First-principles data

Q: What does GGA-PBEsol give for a neutral vacancy on the Zr sublattice (13-fold site) in Zr₂Nb (space group P4/nmm) (Nb-rich environment, 24 atoms per supercell)?
A: The formation energy is 2.71 eV.